intermetallic Co$_2$NiIr [I$\bar{4}$m2, #119] | DFT-r2SCAN | states at the Fermi level per eV per atom of its element (Co 3d): 0.67 | states at the Fermi level per eV per atom of its element (Ni 3d): 0.44 | states at the Fermi level per eV per atom of its element (Ir 5d): 0.57
ZrPtSi (zirconium platinum silicide) [Pnma, #62] | DFT-r2SCAN | vibrational free energy (50 K): 38 meV/atom | vibrational free energy (100 K): 35 meV/atom | vibrational free energy (200 K): 20 meV/atom | vibrational free energy (298 K): -6 meV/atom | vibrational free energy (600 K): -127 meV/atom | vibrational free energy (1000 K): -346 meV/atom
YAlO$_2$S [P4mm, #99] | DSH | calculated band gap: 5.43 eV
alpha-vanadium(V) oxide [Pmmn, #59], vacant O site, crystallographic site 4e at (0.25, 0.1, 0.49), synthesis conditions most favoring the defect | r2SCAN+rVV10 with HSE06 band edges (remark: further charges may be stable) | formation energy with Fermi level in mid gap: -0.56 eV
Sc2OSe2 [C2/m] | r2SCAN+SOC | undoped carriers of each sign (900 K): 3.4e+16 per cm³
Zr$_2$RhIrGe$_2$ (zirconium rhodium iridium germanide) [Pmc2$_1$, #26] | DFT-r2SCAN | absorption of a small sphere in water (400 to 700 nm): 12 μm²/μm³ | absorption of a small sphere in water (700 to 1350 nm): 3.7 μm²/μm³
(101)-oriented In$_4$GeS$_3$ surface [I4/mmm, #139], half a plane of InS termination above InS and InGe | DFT-r2SCAN | tensile surface stress averaged over directions: 0.6 N/m
Ta4Pd [Fmmm] | DFT-PBEsol | lowest optical phonon at the zone centre (negative if imaginary): 42.39 cm⁻¹
NdPt$_2$Si$_2$ (neodymium platinum silicide) [P4/nmm, #129] | DFT-r2SCAN | shear modulus: 55.6 GPa | Young's modulus: 150 GPa | Poisson ratio: 0.35 | density: 11 g/cm³ | hydrostatic bulk modulus: 160 GPa | universal anisotropy index: 1.3
InCrF$_6$ (indium chromium fluoride) [C2/m, #12] | r2SCAN+U+rVV10 | magnetisation: 0.35 T
RbNiIrCl6 [P312] | r2SCAN+U+rVV10 | mean Bader charge (Rb): 0.89 e | mean Bader charge (Ni): 1.17 e | mean Bader charge (Ir): 1.07 e | mean Bader charge (Cl): -0.52 e
AgSr$_2$LaSe$_4$ (silver strontium lanthanum selenide) [P2/m, #10] | DFT-HSE06 | electron effective mass: 0.46 m_e
CuMgCr$_4$Se$_8$ (copper magnesium chromium selenide) [F$\bar{4}$3m, #216] | DFT-r2SCAN | mean Bader basin volume (Cu): 15.7 Å³ | mean Bader basin volume (Mg): 6.6 Å³ | mean Bader basin volume (Cr): 10.7 Å³ | mean Bader basin volume (Se): 28.6 Å³
boron sulfide [Cmc2$_1$, #36], ε_[100] = +0.5%, uniaxial | DFT-r2SCAN | lattice constant a: 9.630 Å | lattice constant b: 5.666 Å | lattice constant c: 5.285 Å | density: 2.713 g/cm³ | mean distance to the nearest neighbour: 1.899 Å | shortest distance from B to its first shell of neighbours: 1.870 Å [experiment: unstrained B2S3 (monoclinic, P21/c): density = 1.93 g/cm³]
Sc3N2 [P-3m1] | DFT-r2SCAN | lattice constant a: 3.211 Å | lattice constant c: 7.920 Å
intermetallic SmZn$_5$ [P6/mmm, #191] | DFT-r2SCAN | permittivity at 633 nm (ε1): 5.5 | permittivity at 633 nm (ε2): 24
Ti$_6$NiS$_2$ (titanium nickel sulfide) [P$\bar{6}$2m, #189] | DFT-r2SCAN (remark: metallic, and in good metals electrons carry most of the heat) | bulk over shear modulus: 1.73 | longitudinal sound speed: 7.26 km/s | transverse sound speed: 4.15 km/s | mean sound speed: 4.61 km/s | Debye temperature: 563 K | minimum lattice thermal conductivity: 1.5 W/(m K)
Li$_2$Ag$_4$P$_6$O$_{18}$·2H$_2$O [P$\bar{1}$, #2] | DFT-r2SCAN | elastic constant (C24): 4.8 GPa | elastic constant (C25): -7.5 GPa | elastic constant (C26): 4.3 GPa | elastic constant (C34): 7.0 GPa | elastic constant (C35): -9.4 GPa | elastic constant (C36): -0.1 GPa
Ag3ZnO4 [R-3m] | r2SCAN+rVV10 | shear modulus: 14 GPa | Young's modulus: 39 GPa
Sb8Se3S9 [P-1], S and Se on each other's sites, charge: 0 | r2SCAN+rVV10 | energy to exchange two nearby atoms: -0.04 eV
Cd$_2$HgSSe$_2$ [P1, #1] | Stillinger-Weber (force field) | transverse speed of sound in a polycrystal: 2.146 km/s | elastic Debye temperature: 237.7 K
WPd6Pt2 [C2/m] | DFT-r2SCAN | mean Bader charge (W): 1.36 e | mean Bader charge (Pd): -0.09 e | mean Bader charge (Pt): -0.42 e
Y$_5$AlTe$_4$ (yttrium aluminum telluride) [I4/m, #87] | r2SCAN+rVV10 | formation energy: -1.37 eV/atom
double perovskite Sr$_2$YSbO$_6$, F at the O position, Wyck. 4e, frac. coords [0.19, 0.02, 0.27] | r2SCAN with HSE06 band edges | transition level above valence band (+1/-1): 4.29 eV | transition level below conduction band (+1/-1): 1.49 eV
C$_{13}$H$_{11}$N [Pc, #7] | r2SCAN+rVV10 | electron density of states mass: 5.5 m_e | effective density of conduction states at 300 K: 3.2e+20 per cm³ | distance to the next conduction band: 0.00 eV | hole mass: 1.9 m_e | hole density of states mass: 2.0 m_e | effective density of valence states at 300 K: 7e+19 per cm³
intermetallic Ca$_4$AuGa$_3$ [Pmm2, #25] | DFT-r2SCAN | elastic constant (C11): 44.7 GPa | elastic constant (C12): 33.4 GPa | elastic constant (C13): 31.3 GPa | elastic constant (C22): 83.6 GPa | elastic constant (C23): 30.7 GPa | elastic constant (C33): 70.9 GPa
Y2Pt4GaAl [P-3m1] | DFT-r2SCAN | elastic constant (C11): 213 GPa | elastic constant (C12): 134 GPa | elastic constant (C13): 94.9 GPa | elastic constant (C33): 190 GPa | elastic constant (C44): 55.3 GPa | elastic constant (C14): 2.9 GPa
Cs$_2$HgO$_2$ (cesium mercury oxide) [I4/mmm, #139], free carriers (electrons) | HSE06+SOC | Seebeck coefficient at 300 K (doping 1e+18 per cm³): -622 μV/K | Seebeck coefficient at 300 K (doping 1e+19 per cm³): -424 μV/K | Seebeck coefficient at 300 K (doping 1e+20 per cm³): -234 μV/K | Seebeck coefficient at 300 K (doping 1e+21 per cm³): -95 μV/K
FrGa(SeO$_4$)$_2$ [C2/m, #12] | DFT-r2SCAN | energy above hull: 0.0 meV/atom | density: 4.79 g/cm³ | formation energy with spin-orbit coupling: -1.221 eV/atom
hexaindium heptasulfide [P2$_1$/m, #11], interstitial H atom | r2SCAN with HSE06 band edges (remark: further charges may be stable) | unpaired electrons (charge +1): 0.00 | unpaired electrons (charge 0): 1
SrNiCo$_2$F$_8$ (strontium nickel cobalt fluoride) [P2/m, #10] | r2SCAN+U | shear modulus: 29.4 GPa | Young's modulus: 76.5 GPa | Poisson ratio: 0.30 | density: 4.40 g/cm³ | hydrostatic bulk modulus: 60.3 GPa | universal anisotropy index: 3.4
Co5Ge3 [P63/mcm] | DFT-PBEsol (remark: without LO-TO splitting) | highest zone-center phonon: 371 cm-1